Computed values

Task: estimate the r²SCAN result for YAuC [C2/m, monoclinic].
Answer: total spin moment per formula unit 0.00 μB

Task: estimate the r2SCAN+rVV10 result for LaZnPO [P4/nmm, tetragonal].
Answer: total spin moment per formula unit 0.00 μB

Task: estimate the GGA-PBE result for BaF2 [P4/nmm].
Answer: total spin moment per formula unit 0.00 μB

Task: estimate the r²SCAN result for europium(II) hydride (EuH2) [Pnma, orthorhombic].
Answer: total spin moment per formula unit 7.00 μB

Q: What does r2SCAN+D4 give for Ac2SbI3 [Pc, monoclinic]?
A: The total spin moment per formula unit is 0.00 μB.

Task: estimate the PBE+U result for CsCr3F10 [Fm-3m, cubic] (remark: another spin order may be lower).
Answer: total spin moment per formula unit 9.00 μB

Q: What does r²SCAN give for MnFePd5Cd [P4/mmm, tetragonal]?
A: The total spin moment per formula unit is 0.00 μB.

Task: estimate the BLYP result for barium manganite (BaMnO3) [P6_3mc, hexagonal] (remark: in its own antiferromagnetic order).
Answer: total spin moment per formula unit 0.00 μB

Q: What does r2SCAN+rVV10 give for Ca3Ti2Ir2O12 [Pm, monoclinic]?
A: The total spin moment per formula unit is 0.00 μB.

Q: What does r²SCAN give for Li2AgPtCl8 [P-1, triclinic]?
A: The total spin moment per formula unit is 0.00 μB.

Task: estimate the r²SCAN result for MgAg3In3 [R-3m, rhombohedral].
Answer: total spin moment per formula unit 0.00 μB

Task: estimate the r2SCAN+U result for iron oxychloride (FeOCl) [Imm2, orthorhombic].
Answer: total spin moment per formula unit 0.00 μB